Computed values

Task: estimate the r²SCAN+rVV10 with HSE06 band edges result for an arsenic-on-phosphorus substitution in Sr5P8 [C2/m, #12] (4i site at (0.29, 0, 0.74), under the growth conditions most favorable for the defect).
Answer: formation energy with Fermi level at valence band top (charge +2) 0.72 eV, formation energy with Fermi level at valence band top (charge +1) 0.29 eV, formation energy with Fermi level at valence band top (charge 0) 0.03 eV, formation energy with Fermi level at valence band top (charge -1) 2.14 eV and formation energy with Fermi level at valence band top (charge -2) 4.40 eV

Task: estimate the r²SCAN with HSE06 band edges result for hydrogen at an interstitial site in Ag2MgGeS4 [I-4, #82] (defect formation energy minimized over growth conditions).
Answer: formation energy with Fermi level at valence band top (charge +1) 0.15 eV and formation energy with Fermi level at valence band top (charge -1) 3.80 eV

Q: What does r²SCAN with HSE06 band edges give for a lead-on-bismuth substitution in LaBiCu2O2Se2 [P4mm, #99] (defect formation energy minimized over growth conditions)?
A: The formation energy with Fermi level at valence band top (charge 0) is 0.72 eV and the formation energy with Fermi level at valence band top (charge -1) is 0.73 eV.

Q: What does r²SCAN+rVV10 with HSE06 band edges give for Mn on Ta's site in Ta2PdS6 [C2/m] (in the growth that favours it most) (remark: further charges may be stable)?
A: The formation energy with Fermi level at valence band top (charge 0) is 1.32 eV.